DFT results

compound; theory; volume change on formation from the elements [%]; enthalpy of formation [kJ/mol]; energy relative to competing phases [kJ/mol]; E-modulus [GPa]; incompressibility [GPa]; shear modulus (μ) [GPa]
crystalline Ni2In; DFT-r2SCAN; -13.8; -2.994; 39; 90.1; 155; 32